{"compound": "Sn2O3", "space_group": "R-3, rhombohedral", "method": "r2SCAN+rVV10 and r2SCAN", "mean LO phonon frequency ω_LO [meV]": 65}
{"compound": "Pd3P2Se6S2", "space_group": "P-3m1, trigonal", "method": "r2SCAN+rVV10 and r2SCAN", "mean LO phonon frequency ω_LO [meV]": 36}